When the S_i defect in ordered Mg0.2Cd0.8S [R3m] is calculated with r2SCAN+rVV10 with HSE06 band edges, the trap level Et − Ev (+/0) is 0.24 eV and the trap depth Ec − Et (+/0) is 2.15 eV.